{"compound": "MgZrRh₄Zn₂", "space_group": "P4/mmm, no. 123", "method": "r2SCAN", "rigidity modulus [GPa]": 75.2, "Young's modulus E [GPa]": 197, "Poisson ratio": 0.31, "density ρ [g/cc]": 9.35, "K [GPa]": 173, "universal anisotropic index": 0.25}
{"compound": "alpha-sodium molybdate", "method": "G0W0 from r²SCAN (with r²SCAN's spin-orbit coupling added)", "lowest direct bandgap relative to the fundamental bandgap (one-shot GW with spin-orbit interaction) [eV]": 0.02}
{"compound": "orthorhombic Sb₂S₃(100) covered by cubic LiTl(110)", "method": "r²SCAN+rVV10", "remark": "this method failed a lab check: work of separation", "ideal work of separation (W_sep) [J m-2]": 0.60}
{"compound": "Y₃NiZn₃", "space_group": "Imm2, no. 44", "method": "r2SCAN", "elastic constant C11 [GPa]": 79.8, "elastic constant C12 [GPa]": 54.9, "elastic constant C13 [GPa]": 53.7, "elastic constant C22 [GPa]": 112, "elastic constant C23 [GPa]": 59.2, "elastic constant C33 [GPa]": 107}
{"compound": "LiB2AsO6", "space_group": "R-3", "method": "r2SCAN", "ab-plane hole mass [m0]": 2.4, "m_h* (∥ c) [m0]": 4.5}
{"compound": "CuMg₃₀CrO₃₂", "space_group": "P4/mmm, no. 123", "method": "r²SCAN+U shifted to the HSE06 gap", "long-wavelength refractive index": 1.71, "high-frequency dielectric constant": 2.94, "589 nm refractive index": 1.74, "double refraction at long wavelengths": 0.074, "589 nm birefringence": 0.107, "Abbe number": 31}
{"compound": "(110)-oriented TaMn surface", "space_group": "Pm3̄m, no. 221", "system": "spin polarisation off", "method": "r2SCAN", "surface energy per unit area [J m-2]": 3.32}
{"compound": "TlDySe₂", "space_group": "R3̄m, no. 166", "system": "Dy self-interstitial (Dyᵢ), under the most favorable growth conditions for the defect", "method": "r²SCAN+rVV10 with HSE06 band edges", "formation energy ΔE_f with the Fermi level at the center of the bandgap [eV]": 3.20}